Computed values

[DFT (PBEsol)] bcc Mg: cell volume V = 44.86 Å³, number of atoms in the cell = 2
[hybrid DFT (HSE06)] Ba4N2HI (R-3m): cell volume V (hexagonal axes, Z = 3) = 666.1 Å³, volume per atom = 27.76 Å³
[vdW-DF3-opt2] BN (No. 42): cell volume V = 71.25 Å³, number of formula units Z = 4, volume per atom = 8.906 Å³
[DFT (r2SCAN)] L12 Pt₃Zn: cell volume V (Z = 1) = 59.29 Å³, volume per atom = 14.82 Å³
[DFT-LDA] CrS (P63/mmc) (remark: not the ground state; doubtful: it relaxed to a cell whose proportions differ from the given one's by over 8%): cell volume V = 47.56 Å³, number of formula units Z = 2
[r2SCANh] Ti₄SnO₁₀ (No. 2): cell volume V = 320.1 Å³, number of formula units Z = 2
[DFT (PBEsol)] BeGePAs (Cc): cell volume V (16 atoms) = 293.8 Å³
[HISS+SOC] ZnCuTeF (No. 129): cell volume V = 131.0 Å³, number of formula units Z = 2
[optB86b-vdW] AsTeSe2 (P1): cell volume V = 236.8 Å³, number of atoms in the cell = 8, volume per atom = 29.60 Å³
[DFT (r2SCAN)] LaGe (No. 63): cell volume V = 216.3 Å³, number of atoms in the cell = 8, volume per atom = 27.04 Å³
[r2SCAN+rVV10] Be₂(BO₃)(OH) (No. 5): cell volume V (Z = 2) = 140.3 Å³
[EAM (force field)] Co₂Ag₂Al₃ (No. 8) (remark: doubtful: it relaxed to a cell whose proportions differ from the given one's by over 8%): cell volume V (14 atoms) = 212.4 Å³